With PBEsol+DMFT, we obtain for HfTiSe₂Te₂ in P2/m, monoclinic (-2% uniaxial strain along [010]) a γ of 4.308 mJ/(mol K²).

Calculations on V₆In₂N in Fm3̄m, cubic with PBEsol+DMFT yield a γ of 36.828 mJ/(mol K²).